First-principles data

Calculations on Ni3OF5 in P21 with r2SCAN+U yield a hole mass (along a) of 1.2 m_e and a hole mass (along b) of 2.3 m_e.
Calculations on Ba<sub>2</sub>TbInSe<sub>5</sub> in Cmc2<sub>1</sub> with r2SCAN+rVV10 (remark: 4f levels left out) yield a calculated band gap of 1.57 eV.
Calculations on Sr<sub>2</sub>Bi<sub>2</sub>S<sub>5</sub> in P-3m1 (temperature: 300) with HSE06+D3 yield a lattice thermal conductivity along c at 300 K by the Boltzmann equation in HSE06 of 1.27 W/(m K).
Calculations on Ca<sub>3</sub>In<sub>2</sub>Ga<sub>9</sub> in Immm with r2SCAN meta-GGA yield an absorption of a small sphere in water (400 to 700 nm) of 9.8 μm²/μm³ and an absorption of a small sphere in water (700 to 1350 nm) of 4.7 μm²/μm³.
With r2SCAN meta-GGA, we obtain for Sr<sub>2</sub>Cu<sub>2</sub>Ga in C2/c a unscreened plasma energy of free electrons of 2.88 eV, a least unscreened plasma energy over polarisations of 2.26 eV, a lowest plasmon of 10.23 eV, a plasmonic quality −ε1/ε2 at 633 nm of 0.52, a sunlight absorbed by an opaque piece of 37 % and a daylight through a 10 nm film of 35 %.
Calculations on Sr<sub>2</sub>WN<sub>3</sub> in P-1 (T/K = 300) with r2SCAN meta-GGA yield a cubic forces at classical thermal displacements percent of harmonic of 15, a four phonon percent of heat carrying phonons scattering of 7 and a tunnelling percent of conductivity of 7.
Calculations on Ba<sub>3</sub>CuSb<sub>2</sub>O<sub>9</sub> in Cc with r2SCAN+U yield a mean Bader basin volume (Ba) of 22.0 Å³, a mean Bader basin volume (Cu) of 8.9 Å³, a mean Bader basin volume (Sb) of 8.9 Å³ and a mean Bader basin volume (O) of 13.1 Å³.
Calculations on HfNb<sub>3</sub>Ga<sub>2</sub>C<sub>2</sub> in P3m1 with r2SCAN meta-GGA yield an interband ε2 (0.5 eV) of 58, an interband ε2 (0.75 eV) of 33, an interband ε2 (1 eV) of 27, an interband ε2 (1.25 eV) of 26, an interband ε2 (1.5 eV) of 21 and an interband ε2 (2 eV) of 18.
With r2SCAN+U, we obtain for Sr2Mn(PO4)(P2O7) in P21/c a bulk over shear modulus of 1.62, a longitudinal sound speed of 5.67 km/s, a transverse sound speed of 3.30 km/s, a mean sound speed of 3.66 km/s, a Debye temperature of 468 K and a minimum lattice thermal conductivity of 1.3 W/(m K).
Calculations on CaTi<sub>2</sub>O<sub>2</sub>(PO<sub>4</sub>)<sub>2</sub> in Fdd2 with r2SCAN meta-GGA yield a powder d of 8.29 pm/V, a largest d with pump and harmonic polarised alike of 13.2 pm/V and a Miller ratio of 0.361 pm/V.
With LAK, we obtain for rutile HfO<sub>2</sub> ((001) plane strained biaxially by +2%) an energy relative to the unstrained cell of 10.80 meV/atom and a mean in-plane stress, positive in tension of 7.456 GPa.
Calculations on Pd<sub>3</sub>P<sub>2</sub>Se<sub>6</sub>S<sub>2</sub> in P-3m1 (T/K = 300) with r2SCAN+rVV10 yield a lattice thermal conductivity of 1.7 W/(m K), an isotopically pure lattice thermal conductivity of 1.7 W/(m K), a lattice thermal conductivity in 100 nm grains of 1.1 W/(m K), a lattice thermal diffusivity of 1.1 mm²/s, an isochoric heat capacity of 1.50 MJ/(m³ K) and a heat capacity weighted anharmonic linewidth percent of frequency of 1.0.
Calculations on AlVO3 in P21/m with r2SCAN+U yield a highest phonon frequency of 905 cm-1, a highest longitudinal phonon frequency at gamma of 892 cm-1, a mean phonon frequency of 452 cm-1, a Debye temperature of the mean phonon frequency of 867 K, a widest phonon gap of 14 cm-1 and a zero point energy of 84.1 meV/atom.
Calculations on V<sub>6</sub>O<sub>11</sub>F in C2 with r2SCAN+U yield a field gradient Vzz (F) of -8.01 ×10²¹ V/m² and a field gradient's asymmetry (F) of 0.27.
With r2SCAN+rVV10, we obtain for Y<sub>8</sub>ZnTe<sub>4</sub>S<sub>3</sub> in R-3m a bulk modulus of 74 GPa.
With r2SCAN+U, we obtain for AcCrUO<sub>6</sub> in P-31c a field gradient Vzz (Cr) of -0.42 ×10²¹ V/m², a field gradient's asymmetry (Cr) of 0.00, a quadrupole coupling size (Cr) of 1.54 MHz, a highest NQR line (Cr) of 0.768 MHz, a field gradient Vzz (Ac) of -20.8 ×10²¹ V/m² and a field gradient's asymmetry (Ac) of 0.00.